Na3RhH6 [Pnma], holes | r2SCAN with spin–orbit coupling (remark: The holes are so heavy that they may hop rather than move in bands, which the calculation assumes) | peak relaxation-time-normalized power factor at 300 K: 1.5 ×10¹⁰ W/(m K² s) | peak relaxation-time-normalized power factor at 600 K: 1.1 ×10¹⁰ W/(m K² s) | peak relaxation-time-normalized power factor at 900 K: 1.5 ×10¹⁰ W/(m K² s)
NaSi2N3 [Cmc21] | DFT (r2SCAN) | max. phonon frequency: 1262 1/cm | highest zone-center longitudinal optical phonon frequency: 1262 1/cm | average phonon frequency ⟨ω⟩: 538 1/cm | Θ$_D$ from the first moment of the phonon DOS: 1031 K | largest gap in the phonon spectrum: 72 1/cm | E$_{ZPE}$: 100.0 meV/atom
Co$_3$Ni$_2$Ag intermetallic [#187] | DFT-PBEsol | min. optical phonon freq. at Γ (imag. as negative): 53.39 1/cm
KGaPaBr6 [P-31c] | hybrid DFT (HSE06) | theoretical bandgap energy: 3.39 eV
magnesium plutonium iodide MgPu$_2$I$_6$ [#12] | r2SCAN+rVV10 shifted to the HSE06 gap | theoretical absorption threshold measured from the band-gap energy: 0.10 eV | energy at which direct absorption first reaches 10 per micrometre: 1.21 eV | theoretical maximum power conversion efficiency of a 0.5 μm thick solar cell from direct absorption: 28.7 %
HfRhCu$_2$ intermetallic [#139] | DFT (r2SCAN) | bulk modulus: 180 GPa
ZrCo$_4$Rh intermetallic [#216] | DFT (r2SCAN) | Zr 4d partial density of states at the Fermi level per eV per Zr atom: 0.62 | Co 3d partial density of states at the Fermi level per eV per Co atom: 0.60 | Rh 4d partial density of states at the Fermi level per eV per Rh atom: 0.33
hafnium titanium chromium nitride Hf$_2$Ti$_2$Cr$_3$N$_7$ [#160] | DFT-PBEsol | average volume per atom: 9.5 Å³ per atom
molybdenum cobalt phosphide Mo$_2$Co$_6$P$_3$ [#59] | DFT (r2SCAN) | saturation magnetisation μ_0M_s: 0.63 T | spin polarization at the Fermi level: -54 %
Cu3NbSe3Te [R3m] | PET-OMAD-S (machine-learned potential) | E$_{form}$: -0.42 eV/atom
strontium gold germanide Sr$_3$Au$_3$Ge$_2$ [#63] | DFT (r2SCAN) | mean atoms-in-molecules (AIM) charge on Sr: 1.43 e | mean atoms-in-molecules (AIM) charge on Au: -1.06 e | mean atoms-in-molecules (AIM) charge on Ge: -0.56 e
BaIr$_2$Al$_5$ intermetallic [#71] | DFT (r2SCAN) | width of the photon-energy range with hyperbolic dispersion: 0.00 eV | interband ε$_2$ averaged over 800–2500 nm: 23
potassium sodium chromium oxide K$_2$NaCrO$_4$ [#82] | r2SCAN+U | total magnetic moment per atom: 0.00 μB per atom
V$_6$RuIr$_5$ intermetallic [#65] | DFT (r2SCAN) | EFG V$_{zz}$ (Ru): 6.49 ×10²¹ V/m² | Ru quadrupolar asymmetry parameter η$_Q$: 0.22 | magnitude of the Ru quadrupole coupling constant: 72.2 MHz | Ru NQR frequency ν$_{NQR}$ (highest line): 21.4 MHz
A15 AuTi$_3$ | DFT (r2SCAN) (remark: metallic, and in good metals electrons carry most of the heat) | electronic heat conductivity λ$_e$ at 300 K by the Wiedemann–Franz–Lorenz law: 17 W/m-K | B/G: 1.92 | longitudinal wave velocity: 5.38 km/s | v$_t$: 2.99 km/s | average elastic wave velocity v$_m$: 3.33 km/s | Debye temperature (Θ$_D$): 390 K | minimal lattice thermal conductivity (k$_{min}$): 0.98 W/m-K
Be2GeSiN4 [I-4], electrons | HSE06 with spin–orbit coupling | maximum PF/τ at 300 K with a Seebeck coefficient of at least 100 μV/K in magnitude: 6.5 ×10¹⁰ W/(m K² s)